DFT results

Compound  Space group  Case  Theory  Remark  Result
monoclinic RbCO<sub>3</sub>  C2/c  -  DFT-r2SCAN  -  bulk modulus 27 GPa
trigonal Ga<sub>2</sub>SeS  P3m1  +1.5% [1-100] uniaxial strain  vdW-DF2  -  lowest optical phonon at the zone centre (negative if imaginary) 18.56 cm⁻¹
cubic CeBa<sub>6</sub>O<sub>8</sub>  Fm-3m  evaluated at temperature T = 300 K  DFT-r2SCAN  -  lattice thermal conductivity 1.7 W/(m K); isotopically pure lattice thermal conductivity 1.7 W/(m K); lattice thermal conductivity in 100 nm grains 1.4 W/(m K); lattice thermal diffusivity 0.99 mm²/s; isochoric heat capacity 1.75 MJ/(m³ K); heat capacity weighted anharmonic linewidth percent of frequency 6.8
lanthanum-silicon-oxygen glass (18.2 at.% La, 18.2 at.% Si and 63.6 at.% O)  -  electrons trapped by the film itself, mean across sites  DFT-HSE06  this method failed its lab check; a learned potential made the glass  transition level above valence band (0/-1) 5.15 eV; transition level below conduction band (0/-1) 0.68 eV; transition level above valence band (-1/-2) 5.14 eV; transition level below conduction band (-1/-2) 0.69 eV; transition level above valence band (0/-2) 5.15 eV; transition level below conduction band (0/-2) 0.69 eV
Y2NiPt3Ga2  P3m1  -  DFT-r2SCAN  -  interband ε2 (3 eV) 8.7; interband ε2 (5 eV) 8.3
CsCl-type CdSm  -  -  DFT-r2SCAN  4f moments left out  log moment slope with log volume -0.85; hydrostatic bulk modulus 55.7 GPa
hexagonal InBa<sub>3</sub>  P6<sub>3</sub>/mmc  -  DFT-r2SCAN  -  site moments (Ba) 0.09 μB
Ti2NbAuN  P4/mmm  -  DFT-r2SCAN  -  plasma frequency 2.38 eV; rms Fermi velocity 2.62 ×10⁵ m/s; resistivity times mean free path 24.5 ×10⁻¹⁶ Ω m²; lowest plasma frequency 2.21 eV; highest plasma frequency 2.70 eV; resistivity times mean free path along best axis 19.9 ×10⁻¹⁶ Ω m²
rhombohedral CeK<sub>2</sub>CsCl<sub>6</sub>  R3  -  DFT-HSE06  -  largest spin moment on one atom 0.985 μB
cubic AgPdCa<sub>2</sub>  Fm-3m  -  DFT-r2SCAN  -  states at the Fermi level 0.47 per eV per atom
hexagonal Al<sub>2</sub>NiRuTi<sub>2</sub>  P-6m2  -  DFT-PBEsol  -  density of states within about 0.2 eV of the Fermi level 0.758 states/eV per atom; shear modulus (Hill average) 49.00 GPa; Young's modulus (Hill average) 133.5 GPa; elastic constant C11 277.8 GPa; elastic constant C12 143.5 GPa; elastic constant C13 95.79 GPa
Ba3SrS  Pm-3m  -  r2SCAN+rVV10  -  formation energy -0.90 eV per atom